a test of r²SCAN's magnetic order (no splitting calculated) predicts that Y2MnFeO6 [P21/c] has a mean altermagnetic spin-splitting energy calculated with the HSE06 hybrid functional of 0.000 eV.
a test of r²SCAN's magnetic order (no splitting calculated) predicts that Sr2FeInO5 [Ima2] has a mean altermagnetic spin-splitting energy calculated with the HSE06 hybrid functional of 0.000 eV.
a test of r²SCAN+U+rVV10's magnetic order (no splitting calculated) predicts that Cs3MgMn2Cl9 [R3m] has a mean altermagnetic spin-splitting energy calculated with the HSE06 hybrid functional of 0.000 eV.
a test of r²SCAN's magnetic order (no splitting calculated) predicts that Li2MnOS [Imma] has a mean altermagnetic spin-splitting energy calculated with the HSE06 hybrid functional of 0.000 eV.